Compound, Space group, System, Functional, Result
rhombohedral LaAlO3, R-3c, "migration of the silver interstitial, q=+1", DFT (r2SCAN), 3D migration barrier 1.25 eV
inverse spinel MgGa2O4, P4122, magnesium-site vacancy, r2SCAN with HSE06 band edges, "zero-phonon line for electron capture in charge state -1 2.42 eV; lattice reorganization energy λ (e⁻ capture, initial q = -1) 1.20 eV; average phonon energy for electron capture in charge state -1 59 meV; S (Huang–Rhys, lower bound) for e⁻ capture at q = -1 20.3; classical nonradiative multiphonon (NMP) barrier for electron capture in charge state -1 0.31 eV; luminescence peak if a centre of charge -1 captures an electron radiatively 1.22 eV"